DFT results

antimony(V) oxide (Sb2O5) in C2/c by DFT-r2SCAN => formation energy -1.42 eV atom⁻¹; vs expt.: formation enthalpy = -232 kcal/mol, or -1.44 eV/atom (298 K)
Ba3ClNaS3 in R3m by DFT-r2SCAN => formation energy -2.28 eV atom⁻¹
Ag2CuPS4 in Pmn2_1 by r2SCAN+rVV10 => formation energy -0.28 eV atom⁻¹
BKNa2P2 in C2/m by r2SCAN+rVV10 => formation energy -0.48 eV atom⁻¹
As2BeK2Rb2 in R-3m by DFT-r2SCAN => formation energy -0.55 eV atom⁻¹
CuLaO3 in R-3c by DFT-r2SCAN => formation energy -2.27 eV atom⁻¹
Rh2TeBr4Cl in P-1 by r2SCAN+D4 => formation energy -0.59 eV atom⁻¹
NbPdSe6Ta in Cm, free-standing 2D crystal, 1-layer by rVV10 (remark: doubtful: it includes the strain energy of another functional's geometry) => formation energy -0.50 eV atom⁻¹
Ag2AlITe2 in I-4m2 by r2SCANh => formation energy -0.42 eV atom⁻¹
Fe3Mn3Si2 in I2_13 by DFT-PBE => formation energy -0.24 eV atom⁻¹
CrF6NaSc in Pc by r2SCAN+U => formation energy -3.46 eV atom⁻¹
AgBr6IrRb2 in Fm-3m by r2SCAN+rVV10 => formation energy -1.02 eV atom⁻¹